We ran r²SCAN on orthorhombic Ru2IrO5 (Pmn2_1) and found that its unit cell volume is 178.7 Å³ and its number of atoms in the cell is 16. We ran PBEsol on monoclinic ordered K0.5Rb0.5AlS2 (Pm) and found that its unit cell volume (8 atoms) is 239.9 Å³. When tetragonal Mo2RhCo (I4/mmm) is calculated with HSE06, the unit cell volume (8 atoms) is 107.2 Å³. When monoclinic Pd4Ge (P2/m) is calculated with r²SCAN, the unit cell volume is 79.00 Å³ and the number of atoms in the cell is 5. We ran LDA on spinel Er2CdS4 and found that its unit cell volume (56 atoms) is 1308 Å³ and its volume per atom is 23.36 Å³. When orthorhombic BiGa2AlN4 (Ama2) is calculated with r²SCAN, the unit cell volume (Z = 4) is 419.1 Å³. We ran r²SCAN on monoclinic Cs3YAc2O6 (C2/m) and found that its unit cell volume (Z = 2) is 511.2 Å³ and its volume per atom is 21.30 Å³. When LaNbVO6 (C2) is calculated with r²SCAN+U, the unit cell volume (18 atoms) is 240.8 Å³. We ran PBEsol on monoclinic Ba6SnPb2Ge3 (C2) and found that its unit cell volume is 855.5 Å³ and its number of formula units Z is 2. We ran BLYP on tetragonal HfZr3P2 (I4mm) and found that its unit cell volume is 230.6 Å³, its number of formula units Z is 2 and its volume per atom is 19.22 Å³. We ran LDA on Sc4GaN5 (R3m) and found that its unit cell volume (hexagonal axes, 30 atoms) is 401.0 Å³. We ran r²SCAN on monoclinic Ca4MgAl10C10 (C2/m) and found that its unit cell volume (50 atoms) is 635.0 Å³. We ran r²SCAN on orthorhombic AgTlS (Pnma) and found that its unit cell volume (12 atoms) is 291.8 Å³. When cubic NpTe (Fm-3m) is calculated with OFR2, the unit cell volume (8 atoms) is 234.3 Å³. When orthorhombic SiC (Imm2) is calculated with PBEsol, the unit cell volume (Z = 6) is 130.3 Å³ and the volume per atom is 10.86 Å³. We ran HISS+SOC on rhombohedral Ag5Sn (R32) and found that its unit cell volume (hexagonal axes, Z = 3) is 332.9 Å³.